First-principles data

Q: What does SevenNet-0 (machine-learned potential) give for monoclinic CdZnAl4O8 (Cm, #8)?
A: The volume of the conventional unit cell is 294.2 Å³ and the number of formula units Z is 2.

Task: estimate the r2SCAN meta-GGA result for Y3RhSn3Ge2 (P-62m).
Answer: volume of the conventional unit cell (9 atoms) 203.3 Å³

Task: estimate the DFT (PBEsol) result for monoclinic Al7InB2N4As6 (Pm, #6).
Answer: volume of the conventional unit cell 312.2 Å³ and number of formula units Z 1

Q: What does PBE+U give for tetragonal AgCuVF6 (P42nm, #102)?
A: The volume of the conventional unit cell (Z = 2) is 246.8 Å³.

Q: What does r2SCAN meta-GGA give for orthorhombic WReSi4 (Cmmm, #65)?
A: The volume of the conventional unit cell (Z = 2) is 158.6 Å³.

Task: estimate the PET-OMat-S (machine-learned potential) result for monoclinic Sn3Ge7Si2 (Cm, #8).
Answer: volume of the conventional unit cell 628.0 Å³ and number of atoms in the cell 24

Task: estimate the r2SCAN meta-GGA result for tetragonal LiSrCaFeN2 (P42/m, #84).
Answer: volume of the conventional unit cell 202.9 Å³ and number of atoms in the cell 12

Task: estimate the DFT (PBEsol) result for CoCuAl (F-43m).
Answer: volume of the conventional unit cell (Z = 4) 163.2 Å³

Task: estimate the DFT (PBE) result for tetragonal Rh2Pd3In6 (P4/mmm, #123).
Answer: volume of the conventional unit cell (11 atoms) 207.4 Å³

Q: What does SevenNet-l3i5 (machine-learned potential) give for monoclinic Bi4PO4I (C2/m, #12)?
A: The volume of the conventional unit cell is 409.3 Å³ and the number of atoms in the cell is 20.

Task: estimate the r2SCAN meta-GGA result for orthorhombic DyMn2SiC (Cmcm, #63).
Answer: volume of the conventional unit cell 280.0 Å³, number of formula units Z 4 and volume per atom 14.00 Å³

Q: What does SevenNet-l3i5+D3(BJ) (machine-learned potential) give for Pb3HfTi2O9 (Cmmm)?
A: The volume of the conventional unit cell is 388.3 Å³ and the number of formula units Z is 2.

Q: What does r2SCAN meta-GGA give for Cu2SiTe3 (Imm2)?
A: The volume of the conventional unit cell is 312.3 Å³ and the number of atoms in the cell is 12.

Task: estimate the r2SCAN meta-GGA result for orthorhombic Nd2WO6 (P212121, #19).
Answer: volume of the conventional unit cell 512.6 Å³, number of atoms in the cell 36 and volume per atom 14.24 Å³

Task: estimate the r2SCAN meta-GGA result for Sc2Hf2BiAs (Imma).
Answer: volume of the conventional unit cell 527.1 Å³ and number of formula units Z 4

Q: What does rVV10 give for monoclinic BiY3Se6 (Pm, #6)?
A: The volume of the conventional unit cell is 291.7 Å³ and the number of formula units Z is 1.

Task: estimate the r2SCAN meta-GGA result for Lu2TaNbO8 (P2).
Answer: volume of the conventional unit cell 142.5 Å³, number of formula units Z 1 and volume per atom 11.88 Å³

Q: What does r2SCAN meta-GGA give for α-NbO2 (I41/a)?
A: The volume of the conventional unit cell is 1129 Å³ and the number of formula units Z is 32.

Q: What does DFT (PBEsol) give for monoclinic Hf2Nb2Ge3 (C2/m, #12)?
A: The volume of the conventional unit cell (Z = 2) is 249.3 Å³.

Task: estimate the DFT (PBEsol) result for PbSc2SnO6 (R3).
Answer: volume of the conventional unit cell (hexagonal axes) 387.1 Å³ and number of formula units Z 3

Q: What does r2SCAN meta-GGA give for monoclinic Pd3Pt2Sb2 (C2/m, #12)?
A: The volume of the conventional unit cell is 247.8 Å³, the number of formula units Z is 2 and the volume per atom is 17.70 Å³.

Task: estimate the r2SCAN+U result for tetragonal Fe2IrO6 (P42/mnm, #136).
Answer: volume of the conventional unit cell 188.3 Å³ and number of atoms in the cell 18

Task: estimate the DFT (PBEsol) result for Rb2TaNbO6 (Fm-3m).
Answer: volume of the conventional unit cell (40 atoms) 522.4 Å³

Q: What does r2SCAN meta-GGA give for rhombohedral BaPdInSn (R3m, #160)?
A: The volume of the conventional unit cell (hexagonal axes) is 354.1 Å³, the number of atoms in the cell is 12 and the volume per atom is 29.51 Å³.

Task: estimate the r2SCAN meta-GGA result for triclinic Sc7Al8TaF48 (P-1, #2).
Answer: volume of the conventional unit cell 846.7 Å³, number of formula units Z 1 and volume per atom 13.23 Å³

Task: estimate the r2SCAN meta-GGA result for monoclinic RuPd2NiSi4 (Pm, #6).
Answer: volume of the conventional unit cell 109.5 Å³ and number of formula units Z 1

Q: What does r2SCAN meta-GGA give for monoclinic Rb2ScInO4 (P2/m, #10)?
A: The volume of the conventional unit cell (Z = 1) is 120.9 Å³.

Task: estimate the r2SCAN+SOC result for orthorhombic PbZnS2 (Pmn21, #31).
Answer: volume of the conventional unit cell (Z = 2) 204.3 Å³ and volume per atom 25.54 Å³

Task: estimate the r2SCAN meta-GGA result for As2O5 (P212121).
Answer: volume of the conventional unit cell 343.3 Å³ and number of formula units Z 4

Q: What does r2SCAN meta-GGA give for tetragonal ScZrAsP (P4/mmm, #123)?
A: The volume of the conventional unit cell (Z = 1) is 77.68 Å³.

Q: What does DFT (PBEsol) give for cubic Mn8V3FeAl4 (Pm-3m, #221) (remark: doubtful)?
A: The volume of the conventional unit cell is 188.0 Å³ and the number of atoms in the cell is 16.

Task: estimate the r2SCAN meta-GGA result for tetragonal YScSb (P4/nmm, #129).
Answer: volume of the conventional unit cell (Z = 2) 153.8 Å³ and volume per atom 25.63 Å³